Simulation summary

tetragonal Cu₂BeGeTe₄ (I4̄)
functional: HSE06 hybrid DFT
calculated least direct gap: 1.00 eV

monoclinic K₃USn₂Se₆ (C2/m)
functional: r2SCAN+rVV10
volume: 29.7 Å³/atom